tetragonal ordered ZnSn₀.₅Si₀.₅P₂ (space group I4̄) by MACE-MPA-0 (machine-learned potential) => conventional cell volume (16 atoms) 344.0 Å³